Simulation summary

With r²SCAN+D3(BJ), we obtain for Cd₂SnZnO₄ (space group Pm) a unit cell volume of 117.3 Å³ and a number of formula units Z of 1.

With r²SCAN+rVV10, we obtain for TlGeI₂Cl (space group Pm) a unit cell volume of 184.3 Å³ and a number of atoms in the cell of 5.

Calculations on Nb₂Fe₃Co (space group P6₃/mmc) with r2SCAN yield a unit cell volume of 163.1 Å³ and a number of atoms in the cell of 12.

With r2SCAN, we obtain for half-Heusler DyAuSn a unit cell volume of 297.7 Å³ and a number of atoms in the cell of 12.

With r2SCAN, we obtain for Ba₉Ge₄O (space group I4/m) a unit cell volume (28 atoms) of 1018 Å³.

With rSCAN, we obtain for CaPbCl4 (space group P4/mmm) a unit cell volume of 159.0 Å³ and a number of formula units Z of 1.

With PET-MAD-S 1.6 (machine-learned potential), we obtain for Sn₆Pb₂O (space group P3̄m1) a unit cell volume (9 atoms) of 234.8 Å³.

With r²SCAN+rVV10, we obtain for Mo₃S₄Te₂ (space group P3̄m1) a unit cell volume (9 atoms) of 183.0 Å³.

Calculations on KSrHf₂O₆ (space group P4/mmm) with optB88-vdW+U yield a unit cell volume of 141.9 Å³ and a number of atoms in the cell of 10.

With r²SCAN+rVV10, we obtain for RhSbAs (space group P2₁/c) a unit cell volume of 234.7 Å³ and a number of atoms in the cell of 12.

With r²SCAN+SOC, we obtain for In2PAs (space group P3m1) a unit cell volume of 324.8 Å³ and a number of formula units Z of 3.

With r2SCAN, we obtain for Zn₄SeS₃ (space group R3m) a unit cell volume (hexagonal axes) of 487.9 Å³, a number of atoms in the cell of 24 and a volume per atom of 20.33 Å³.

With HSE06, we obtain for Au₆Cd (space group R3̄) a unit cell volume (hexagonal axes) of 377.5 Å³, a number of atoms in the cell of 21 and a volume per atom of 17.98 Å³.

Calculations on N2S3O (space group Cc) with rev-vdW-DF2 yield a unit cell volume of 435.3 Å³, a number of formula units Z of 4 and a volume per atom of 18.14 Å³.

With r2SCAN, we obtain for RbLiP₂O₆ (space group Fdd2) a unit cell volume of 4611 Å³ and a number of formula units Z of 32.

Calculations on Ni₃AuIn₈ (space group Ibam) with r2SCAN yield a unit cell volume of 924.9 Å³, a number of atoms in the cell of 48 and a volume per atom of 19.27 Å³.

With PBE, we obtain for PrRu₂Ga₂B (space group P4/mmm) a unit cell volume (6 atoms) of 99.06 Å³ and a volume per atom of 16.51 Å³.

Calculations on Zr₂Ti₂BiSb (space group I4mm) with HSE06 yield a unit cell volume of 250.7 Å³ and a number of formula units Z of 2.

Calculations on Pt₃Sb₂ (space group Ibam) with r2SCAN yield a unit cell volume (20 atoms) of 386.2 Å³ and a volume per atom of 19.31 Å³.

Calculations on PtCu₆Au (space group Fm3̄m) with r2SCAN yield a unit cell volume (32 atoms) of 407.4 Å³ and a volume per atom of 12.73 Å³.

Calculations on palladium monosilicide (space group Fm3̄m) with r2SCAN yield a unit cell volume of 127.4 Å³, a number of atoms in the cell of 8 and a volume per atom of 15.93 Å³.

Calculations on Ba₃Ag₃Ga₈ (space group Immm) with r2SCAN yield a unit cell volume (Z = 2) of 641.5 Å³.

Calculations on Cd₅STe₄ (space group Cm) with r2SCAN yield a unit cell volume (20 atoms) of 663.5 Å³.

With optPBE-vdW, we obtain for Cs₃AuBr₂ (space group Immm) a unit cell volume of 591.5 Å³ and a number of atoms in the cell of 12.